First-principles data

[HSE06+SOC] GaAs0.8125Sb0.1875/Zn0.5625Cd0.4375S interface grown on Ge(110): valence band discontinuity ΔEv (positive if higher in GaAs0.8125Sb0.1875) = 1.807 eV, calculated energy gap of GaAs0.8125Sb0.1875 = 1.043 eV, calculated energy gap of Zn0.5625Cd0.4375S = 2.558 eV
[a dielectric-dependent hybrid+SOC] KNb0.5Sb0.5O3/KTaO3 interface grown on GdScO3(001): valence band discontinuity ΔEv (positive if higher in KNb0.5Sb0.5O3) = -0.232 eV, calculated energy gap of KNb0.5Sb0.5O3 = 4.65 eV, calculated energy gap of KTaO3 = 3.80 eV
[HSE06+SOC] Al0.125Ga0.875As/Ge interface grown on Ge(110): valence band discontinuity ΔEv (positive if higher in Al0.125Ga0.875As) = -0.673 eV, calculated energy gap of Al0.125Ga0.875As = 1.440 eV, calculated energy gap of Ge = 0.716 eV
[a dielectric-dependent hybrid+SOC] CaZrO3/PbHf0.75Ge0.25O3 on BiScO3(001): valence band discontinuity ΔEv (positive if higher in CaZrO3) = -1.074 eV, calculated energy gap of CaZrO3 = 6.129 eV, calculated energy gap of PbHf0.75Ge0.25O3 = 3.187 eV
[a dielectric-dependent hybrid+SOC] LaAl0.5Sc0.5O3/NaTa0.5Sb0.5O3 on LaAl0.5Sc0.5O3(001): valence band discontinuity ΔEv (positive if higher in LaAl0.5Sc0.5O3) = 0.481 eV, calculated energy gap of LaAl0.5Sc0.5O3 = 6.399 eV, calculated energy gap of NaTa0.5Sb0.5O3 = 5.165 eV
[HSE06+SOC] Ge/In0.1875Ga0.8125P0.625Sb0.375 interface grown on Ge(110): valence band discontinuity ΔEv (positive if higher in Ge) = 0.241 eV, calculated energy gap of Ge = 0.716 eV
[a dielectric-dependent hybrid+SOC] Sr0.5Pb0.5HfO3/SrHfO3 interface grown on Sr0.5Pb0.5HfO3(001): valence band discontinuity ΔEv (positive if higher in Sr0.5Pb0.5HfO3) = 1.213 eV, calculated energy gap of Sr0.5Pb0.5HfO3 = 4.271 eV, calculated energy gap of SrHfO3 = 6.438 eV
[HSE06+SOC] In0.5Ga0.5As/Hg0.5Cd0.5S interface grown on In0.5Ga0.5As(110): valence band discontinuity ΔEv (positive if higher in In0.5Ga0.5As) = 0.859 eV, calculated energy gap of In0.5Ga0.5As = 0.680 eV, calculated energy gap of Hg0.5Cd0.5S = 1.157 eV
[a dielectric-dependent hybrid+SOC] PbSnO3/LaLuO3 interface grown on PbSnO3(001): valence band discontinuity ΔEv (positive if higher in PbSnO3) = 0.142 eV, calculated energy gap of PbSnO3 = 3.003 eV, calculated energy gap of LaLuO3 = 6.577 eV
[a dielectric-dependent hybrid+SOC] β-Al1.5In0.5O3/β-Ga2O3 interface grown on β-Ga2O3(−201) (remark: this method failed a lab check: barrier for holes): valence band discontinuity ΔEv (positive if higher in β-Al1.5In0.5O3) = -0.047 eV
[HSE06+SOC] Al0.25Ga0.75N/GaN interface grown on GaN(10−10) (remark: this method failed a lab check: barrier for holes): valence band discontinuity ΔEv (positive if higher in Al0.25Ga0.75N) = -0.158 eV
[HSE06+SOC] In0.0625Al0.9375N/Al0.625Ga0.375N interface grown on GaN(0001) (remark: this method failed a lab check: barrier for holes): valence band discontinuity ΔEv (positive if higher in In0.0625Al0.9375N) = -0.168 eV
[HSE06+SOC] GaN/In0.25Al0.75N interface grown on GaN(10−10) (remark: this method failed a lab check: barrier for holes): valence band discontinuity ΔEv (positive if higher in GaN) = 0.287 eV
[a dielectric-dependent hybrid+SOC] β-Al1.25Ga0.75O3/β-Al1.5In0.5O3 interface grown on β-Ga2O3(010) (remark: this method failed a lab check: barrier for holes): valence band discontinuity ΔEv (positive if higher in β-Al1.25Ga0.75O3) = 0.180 eV
[HSE06+SOC] In0.3125Al0.6875As0.3125P0.375Sb0.3125/InP interface grown on InP(001): valence band discontinuity ΔEv (positive if higher in In0.3125Al0.6875As0.3125P0.375Sb0.3125) = 0.328 eV, calculated energy gap of In0.3125Al0.6875As0.3125P0.375Sb0.3125 = 1.588 eV, calculated energy gap of InP = 1.384 eV
[a dielectric-dependent hybrid+SOC] BaTi0.5Ge0.5O3/Ba0.5Sr0.5TiO3 interface grown on BaTi0.5Ge0.5O3(001): valence band discontinuity ΔEv (positive if higher in BaTi0.5Ge0.5O3) = -0.127 eV, calculated energy gap of BaTi0.5Ge0.5O3 = 4.279 eV, calculated energy gap of Ba0.5Sr0.5TiO3 = 3.278 eV
[a dielectric-dependent hybrid+SOC] Sr0.5Pb0.5HfO3/Ba0.5Pb0.5HfO3 interface grown on BiIn0.75Lu0.25O3(001): valence band discontinuity ΔEv (positive if higher in Sr0.5Pb0.5HfO3) = 0.295 eV, calculated energy gap of Sr0.5Pb0.5HfO3 = 4.30 eV, calculated energy gap of Ba0.5Pb0.5HfO3 = 4.41 eV
[a dielectric-dependent hybrid+SOC] LaLuO3/SrHfO3 interface grown on SrHfO3(001): valence band discontinuity ΔEv (positive if higher in LaLuO3) = 0.858 eV, calculated energy gap of LaLuO3 = 6.587 eV, calculated energy gap of SrHfO3 = 6.437 eV
[a dielectric-dependent hybrid+SOC] Ba0.5Pb0.5SnO3/Ba0.5Ca0.5SnO3 on Ba0.5Ca0.5SnO3(001): valence band discontinuity ΔEv (positive if higher in Ba0.5Pb0.5SnO3) = 0.678 eV, calculated energy gap of Ba0.5Pb0.5SnO3 = 3.117 eV, calculated energy gap of Ba0.5Ca0.5SnO3 = 4.005 eV
[HSE06+SOC] In0.25Ga0.75P0.375Sb0.625/AlP0.3125Sb0.6875 on AlP0.3125Sb0.6875(110): valence band discontinuity ΔEv (positive if higher in In0.25Ga0.75P0.375Sb0.625) = 0.367 eV, calculated energy gap of AlP0.3125Sb0.6875 = 1.377 eV
[HSE06+SOC] Ge/Cd0.1875Mg0.8125S interface grown on Ge(110): valence band discontinuity ΔEv (positive if higher in Ge) = 2.79 eV, calculated energy gap of Ge = 0.716 eV, calculated energy gap of Cd0.1875Mg0.8125S = 3.82 eV